DFT results

a tetragonal CuInS2(110)/cubic ZnSe(110) heterostructure was studied in r²SCAN+rVV10 (remark: this method missed its lab check), where its band offset CBM(CuInS2) − CBM(ZnSe) equals -0.74 eV.